Simulation summary

According to r2SCAN, the (110) surface of TiNbRu2 in Fm-3m (6.6 Å film) has a surface energy of 2.33 J/m².

According to r2SCAN, the (221) facet of cubic ZrIr intermetallic in Pm3̄m has a surface energy of 1.52 J/m².

According to PBEsol, the (001) facet of fcc Ag (6.2 Å slab) has a surface energy of 1.13 J/m². In the lab, Ag (Fm-3m) shows a mean surface energy of 1.13 J/m².

At the PET-OMAD-S (machine-learned potential) level, the (112̄0) facet of trigonal ordered Cd₀.₅Zn₀.₅Te in P3m1 (6.6 Å slab) shows a surface energy of 0.24 J/m².

At the MACE-MPA-0 (machine-learned potential) level, the (100) facet of orthorhombic Ru₃Pt intermetallic in Imm2 (8.1 Å slab) shows a surface energy of 2.78 J/m².

According to r²SCAN+rVV10, the (010) surface of CsRbPtGe in P21/m has a surface energy of 0.38 J/m².

According to r2SCAN, the (001) facet of monoclinic Ba₂IrGa intermetallic in P2₁/m has a surface energy of 0.21 J/m².

At the PBE level, the (010) facet of monoclinic LiAg₃Br₄ (lithium silver bromide) in C2/m (8.2 Å slab) shows a surface energy of 0.01 J/m².

At the r²SCAN+rVV10 level, the (001) surface of CsCaP in P4/nmm shows a surface energy of 0.24 J/m².

According to PET-MAD-S 1.6 (machine-learned potential), the (100) facet of orthorhombic MgCuSe₂ (magnesium copper selenide) in Pmn2₁ (6.0 Å slab) has a surface energy of 0.47 J/m².

According to r²SCAN+rVV10, the (001) facet of tetragonal ThRu₂Si₂ (thorium ruthenium silicide) in I4/mmm has a surface energy of 1.91 J/m².

According to PET-OMat-S (machine-learned potential), the (101̄0) facet of hexagonal NbCu intermetallic in P6₃/mmc (13.8 Å slab) has a surface energy of 1.09 J/m².

According to PBE, the (112̄0) facet of hexagonal CsLi₂Pt₃ intermetallic in P6/mmm has a surface energy of 0.75 J/m².

At the r²SCAN+rVV10 level, the (100) facet of cubic YPdSb (yttrium palladium antimonide) in F4̄3m shows a surface energy of 1.31 J/m².

At the PBE level, the (101) facet of tetragonal Ca₂Ir intermetallic in I4/mcm shows a surface energy of 0.68 J/m².

According to r2SCAN, the (111) facet of L12 Fe₃Pt (8.6 Å slab) (remark: doubtful: it includes the strain energy of another functional's geometry) has a surface energy of 2.09 J/m².